Simulation summary

silver(I) nitrate (AgNO₃) (R3c) by r2SCAN+D4 => density 4.60 g/cm³; vs measured: AgNO3 (orthorhombic, Pbca): density 4352 kg/m³ (293 K)
barium digermanide (BaGe₂) (P4₃32) by r2SCAN => density 5.61 g/cm³, energy above competing phases 50 meV/atom, cohesive energy 3.84 eV/atom; vs measured: BaGe2 (orthorhombic BaSi2 type, Pnma): density 5.14 g/cm³
SrGaGeH (P3m1) by r2SCAN+rVV10 => density 5.08 g/cm³, energy above competing phases -51 meV/atom, cohesive energy 3.45 eV/atom
Ru2OsIr3Be2 (P4/mmm) by r2SCAN => density 16.68 g/cm³, energy above competing phases 57 meV/atom, cohesive energy 6.47 eV/atom, states at Fermi level 0.62 per eV per atom
fluorite-type cobalt(II) hydride by r2SCAN => density 6.06 g/cm³, energy above competing phases 148 meV/atom, cohesive energy 2.98 eV/atom, states at Fermi level 0.35 per eV per atom
cubic tantalum monocarbide by PBE => density 14.30 g/cm³, energy above competing phases -10 meV/atom, cohesive energy 8.59 eV/atom, states at Fermi level 0.32 per eV per atom; vs measured: density 14.5 g/cm³ (fcc), cohesive energy 391 kcal/mol
LiMnWCl₆ (R3) by r2SCAN+U => density 3.59 g/cm³
PaIr (Cmcm) by r2SCAN => density 16.30 g/cm³, energy above competing phases -178 meV/atom, cohesive energy 7.72 eV/atom, states at Fermi level 1.14 per eV per atom